Computed values

Within HSE, a (010)-oriented GeSe₂ surface (#72) (top layer Se, then Ge, from the bulk band edges) is found to have a surface IP of 6.35 eV.

MnNi₆In intermetallic (#123) was studied in r²SCAN, where its shear modulus μ equals 83.2 GPa, its elastic modulus equals 216 GPa, its Poisson's ratio σ equals 0.30, its density ρ equals 9.09 g/cm³, its bulk modulus B equals 177 GPa and its universal anisotropy index A^U equals 1.1.

Within r²SCAN, CuBe₇Zn₄ intermetallic (#160) is found to have a magnetic moment of 0.00 Bohr magnetons per atom.

Within r²SCAN, SrBi(BO₃)₂ (#15) is found to have a shear modulus μ of 34.6 GPa, an elastic modulus of 91.9 GPa, a Poisson's ratio σ of 0.33, a density ρ of 5.19 g/cm³, a bulk modulus B of 84.5 GPa and a universal anisotropy index A^U of 2.1.

the bismuth indium sulfide Bi₄In₂S₉ (#165) (temperature: 300, mass of: S, mass: 79.0) was studied in Boltzmann equation in r²SCAN+rVV10, with S's mass set to 79, where its Tr(κph)/3 at T = 300 K from the phonon Boltzmann equation at the r2SCAN level, with one atomic species assigned a different mass equals 1.02 W m-1 K-1, its largest eigenvalue of κ_lat (r2SCAN, phonon BTE, T = 300 K, one element's mass altered) equals 1.09 W m-1 K-1, its lowest directional κL at 300 K (r2SCAN, phonon BTE, mass of one element altered) equals 0.98 W m-1 K-1, its ratio of κph along the most conductive direction to that along the least conductive at 300 K with one element assigned a different mass (Boltzmann transport, r²SCAN meta-GGA) equals 1.11, its mean phonon thermal conductivity of the isotopically pure crystal at 300 K from the Boltzmann transport equation in r2SCAN, with the mass of one element altered equals 1.02 W m-1 K-1 and its mean relative phonon linewidth at 300 K (BTE, r2SCAN, one element's mass changed) equals 5.47 %.

Within r²SCAN+rVV10 shifted to the HSE06 gap, C₂₀H₂₄ (#148) is found to have a long-wavelength refractive index of 1.73, an optical dielectric constant of 2.99, a refractive index at a wavelength of 589 nm of 1.77, a double refraction at long wavelengths of 0.049, an optical birefringence at 589 nm of 0.055 and an Abbe value of 26.

ordered Mg₀.₅Zn₀.₅Se (#33) was studied in r²SCAN + SOC, where its SO split-off energy equals 0.37 eV, its valence-band spin splitting equals 0.00 meV and its CB spin splitting equals 0.00 meV.

Within GGA-PBEsol, tetrataenite (NiFe) (ε_[100] = +1.5%, uniaxial) is found to have a lowest zone-center optical phonon frequency (negative if imaginary) of 214.4 cm-1.

A neutral Ni-on-Zn antisite in RhNiZn2 (P4/mmm) (32-atom cell, from the pure elements) was studied in r²SCAN, where its ΔEf equals 1.13 eV.

the calcium yttrium scandium oxide Ca₂Y₃ScO₈ (#8) was studied in GGA-PBEsol (remark: doubtful), where its hole conductivity effective mass (directional harmonic mean) equals 1.330 m_e.

the lead aluminum osmium oxide PbAlOsO₆ (#149) was studied in r²SCAN, where its heat of formation equals -1.71 eV atom⁻¹.

The point defect Hᵢ in ordered AlSb₀.₅As₀.₅ (#122) was studied in r²SCAN+rVV10 with HSE06 band edges, where its E(+1/-1) - E_VBM equals 0.66 eV and its E_CBM - E(+1/-1) equals 1.17 eV.

Within r²SCAN, Ca₃Ag₈Bi intermetallic (#160) is found to have a mean atomic volume of 21.8 Å³/atom.

Sc2Pd5Au5 (C2/m) was studied in r²SCAN, where its Vzz(Sc) equals 0.69 ×10²¹ V/m², its Sc quadrupolar asymmetry parameter ηQ equals 0.52, its unsigned quadrupole coupling constant (QCC) of Sc equals 3.67 MHz and its highest nuclear quadrupole resonance frequency of scandium equals 0.764 MHz.

Within r²SCAN, MnNi₂ intermetallic (#63) is found to have a magnetic moment of 1.66 Bohr magnetons per atom.

Within HSE06 + SOC, electrons in NO3Br (P212121) is found to have a Seebeck coefficient S at T = 900 K and doping concentration 1e+18 cm⁻³ of -782 μV K⁻¹, a Seebeck coefficient S at T = 900 K and doping concentration 1e+19 cm⁻³ of -584 μV K⁻¹, a Seebeck coefficient S at T = 900 K and doping concentration 1e+20 cm⁻³ of -386 μV K⁻¹ and a Seebeck coefficient S at T = 900 K and doping concentration 1e+21 cm⁻³ of -193 μV K⁻¹.